[GGA-PBEsol] Ba2 Cd1 In1 (#225), in the unit cell of Ba2ZnIn (remark: without LO-TO splitting): highest zone-center phonon frequency = 101 cm⁻¹
[r2SCAN+rVV10] ordered CsK0.5Na0.5Te (#72): quadrupole coupling size (K) = 1.52 MHz, highest NQR line (K) = 0.761 MHz, field gradient Vzz (Na) = 0.165 ×10²¹ V/m², field gradient's asymmetry (Na) = 0.87, quadrupole coupling size (Na) = 0.415 MHz, highest NQR line (Na) = 0.232 MHz
[r2SCAN+rVV10] C10H6CaN4O4 (I41/amd): hole mass (in the ab plane) = 5.3 m_e
[r2SCAN shifted to the HSE06 gap] Ba3 Ir1 La1 O9 Ru1 (#186): calculated onset above band gap = 0.10 eV, onset of direct absorption at 10 per μm = 1.60 eV, direct absorption at 589 nm = 4.9 per μm, efficiency of an ideal solar cell 0.5 μm thick by direct absorption = 28.8 %
[r2SCAN+U] Ni1 O3 Pd2 (#66): calculated band gap = 1.00 eV
[r²SCAN] Ge2 La1 Pd1 Zn1 (#119): volume = 19.3 Å³ per atom
[LDA] 1T-ZrS2 (P-3m1): volume = 21.0 Å³ per atom
[r2SCAN+rVV10] C10H12O4 (#14): electron mass (along b) = 16 m_e